DFT results

| Crystal | Symmetry | Functional | Result |
|---|---|---|---|
| Y2ScAlC | P4/mmm | r2SCAN | orbital-resolved DOS at EF for Y 4d (eV⁻¹ per Y atom) 0.18; orbital-resolved DOS at EF for Sc 3d (eV⁻¹ per Sc atom) 0.19; orbital-resolved DOS at EF for Al 3p (eV⁻¹ per Al atom) 0.15; orbital-resolved DOS at EF for C 2p (eV⁻¹ per C atom) 0.010 |
| MgCo2Al | P4/mmm | r2SCAN | orbital-resolved DOS at EF for Co 3d (eV⁻¹ per Co atom) 0.64; orbital-resolved DOS at EF for Al 3p (eV⁻¹ per Al atom) 0.22 |